Calculated properties

Calculations on Zn2Sn2As3Sb [C2] with HISS yield a volume per atom of 26.4 Å³/atom. With r²SCAN with HSE06 band edges, we obtain for a N atom occupying an O lattice site (N_O) in barium orthotitanate (Ba2TiO4) [P2_1/c] (Wyckoff 4e, x = 0.28, y = 0.01, z = 0.57) (remark: further charges may be stable) an unpaired electron count at charge +3 of 0.00, an unpaired electron count at charge +2 of 1, an unpaired electron count at charge +1 of 0.00, an unpaired electron count at charge 0 of 1 and an unpaired electron count at charge -1 of 0.00. With DFT-r2SCAN, we obtain for the NaGd2Te3(010) surface [Immm] an E_vac − E_F of 3.02 eV. Calculations on the interface of GaSb with In0.625Al0.375As0.75Sb0.25 (substrate: GaSb(001)) with HSE06 + spin-orbit coupling yield a conduction-band offset (In0.625Al0.375As0.75Sb0.25 minus GaSb) of -0.363 eV, a valence-band offset (GaSb minus In0.625Al0.375As0.75Sb0.25) of 0.450 eV, a calculated energy gap of GaSb of 0.589 eV and a calculated energy gap of In0.625Al0.375As0.75Sb0.25 of 0.676 eV. Calculations on ordered Rb0.5K0.5BiF4 [C2/m] with PET-MAD-S 1.6 (machine-learned potential) yield a ΔH_f of -2.78 eV per atom. With DFT-r2SCAN, we obtain for Ca2Rh2Ga3 [C2/m] an unscreened Drude plasma energy of 3.67 eV, a minimum principal-axis bare plasma energy ħω_p,min of 2.91 eV, a lowest bulk plasmon energy of 13.81 eV, a −Re(ε)/Im(ε) at a wavelength of 633 nm of 0.18, a solar energy absorption of an opaque layer of 44 % and a visible light transmittance of a 10 nm film of 37 %. Calculations on mobile electrons in yttrium oxyorthogermanate (Y2GeO5) [C2/c] with r²SCAN + spin-orbit coupling yield a maximum PF/τ at 300 K of 2.9 ×10¹⁰ W/(m K² s), a maximum PF/τ at 600 K of 7.7 ×10¹⁰ W/(m K² s) and a maximum PF/τ at 900 K of 14 ×10¹⁰ W/(m K² s). With DFT-r2SCAN, we obtain for Nb2Mo3 [I4/mmm] an elastic modulus c11 of 427 GPa, an elastic modulus c12 of 138 GPa, an elastic modulus c13 of 141 GPa, an elastic modulus c33 of 411 GPa, an elastic modulus c44 of 69.7 GPa and an elastic modulus c66 of 74.2 GPa. With DFT-r2SCAN, we obtain for LaCu6Al6 [Immm] a lanthanum 5d occupation number per atom of 2.9, a barycentre of the filled part of the La 5d band referenced to the Fermi energy of -2.51 eV, a lanthanum 4f occupation number per atom of 0.2, a barycentre of the filled part of the La 4f band referenced to the Fermi energy of -2.21 eV, a copper 3d occupation number per atom of 9.7 and a barycentre of the filled part of the Cu 3d band referenced to the Fermi energy of -3.56 eV. With DFT (LDA), we obtain for Cs2CdAsH [P2_1/m] (remark: doubtful: it includes the strain energy of another functional's geometry) a ΔH_f of -0.36 eV per atom. With r²SCAN with HSE06's shift, we obtain for amorphous Ge32Sn13Te55 (remark: a learned potential made the glass) a refractive index at a wavelength of 1550 nm of 4.853. Calculations on Ca4AuBi [P21/m] with DFT-r2SCAN yield a CIELAB lightness L* of 70, a CIELAB a* of 4, a b* of -1 and a colour coordinate C* (CIELAB) of 5. Calculations on a Co atom occupying an Y lattice site (Co_Y) in YAM (Y4Al2O9) [P2_1/c] (Wyckoff position 4e (0.28, 0.09, 0.81), at the chemical potential limit most favorable to the defect) with r²SCAN with HSE06 band edges yield a ΔH_f (E_F = E_VBM + E_g/2) of 1.61 eV. With DFT-r2SCAN, we obtain for AgIn5Ga4 [P4/mmm] an unscreened Drude plasma energy of 8.83 eV, a minimum principal-axis bare plasma energy ħω_p,min of 7.48 eV, a lowest bulk plasmon energy of 11.98 eV, a −Re(ε)/Im(ε) at a wavelength of 633 nm of 2.4, a solar energy absorption of an opaque layer of 10 % and a visible light transmittance of a 10 nm film of 12 %. With DFT-r2SCAN, we obtain for Gd3TaO7 [P-1] a nearest-neighbour Ta–O distance of 1.97 Å and a nearest-neighbour Gd–O distance of 2.22 Å. Calculations on Ti4B3C [Cm] with SevenNet-l3i5 (machine-learned potential) yield a modulus of rigidity (Hill average) of 138.5 GPa, an isotropic Young's modulus in the Voigt–Reuss–Hill (VRH) scheme of 342.1 GPa, a highest Γ-point phonon frequency of the simulation cell of 680.2 1/cm, an isotropic Poisson ratio (VRH) of 0.235, a speed of sound (longitudinal, polycrystalline) of 9.174 km s⁻¹ and a transverse acoustic velocity v_T in polycrystalline form of 5.401 km s⁻¹. Calculations on Ca2PdZn [P4/mmm] with DFT-r2SCAN yield an electric field gradient (EFG) V_zz at calcium nuclei of 0.57 ×10²¹ V/m², a η_Q(Ca) of 0.27, a magnitude of e²qQ/h at the Ca site of 0.558 MHz, a highest nuclear quadrupole resonance frequency of calcium of 0.119 MHz, an electric field gradient (EFG) V_zz at palladium nuclei of 2.14 ×10²¹ V/m² and a η_Q(Pd) of 0.00. Calculations on hole transport in silica (SiO2) [C222_1] with r²SCAN + spin-orbit coupling yield a S (300 K, doping 1e+18 cm⁻³) of 698 μV/K, a S (300 K, doping 1e+19 cm⁻³) of 500 μV/K, a S (300 K, doping 1e+20 cm⁻³) of 301 μV/K and a S (300 K, doping 1e+21 cm⁻³) of 112 μV/K. With r²SCAN+U, we obtain for the alpha-strontium manganite(10-11) surface [P6_3/mmc] (terminated by O (out of SrO3) over Sr and, on the other side, terminated by SrO2 (out of SrO3) over Sr) a mean specific surface energy of 1.22 J/m^2, an occupied surface-state energy relative to the VBM of 0.16 eV, a depth of empty surface states below the conduction band minimum of 0.57 eV and an average tensile surface stress (τ_11 + τ_22)/2 of 0.3 N/m. With mBEEF, we obtain for Co3Ni3Cu [P6_3/m] a magnetic moment of 1.11 μB/atom. With DFT-r2SCAN, we obtain for Ca3MgAg3 [C2/m] a product of resistivity and electron mean free path along the least favourable axis of 21.8 ×10⁻¹⁶ Ω m². Calculations on (N2H5)(BF4) [C2/c] with r²SCAN+rVV10 yield a calculated min. direct gap of 7.01 eV. With DFT-r2SCAN, we obtain for Sr5Ga2N4 [Cmce] (temperature: 300 K) a κ_ph of 2.6 W/mK, a phonon thermal conductivity of the isotopically pure crystal of 2.6 W/mK, a lattice thermal conductivity at a grain size of 100 nm of 1.8 W/mK, a thermal diffusivity α (lattice only) of 1.5 mm²/s, an isochoric volumetric heat capacity of 1.75 MJ/(m³ K) and an anharmonic phonon line width in % of frequency (heat-capacity-weighted average) of 2.1. Calculations on La9In3C2 [P-3m1] with DFT-r2SCAN yield a density of states within about 0.4 eV of the Fermi energy of 0.756 states/eV per atom.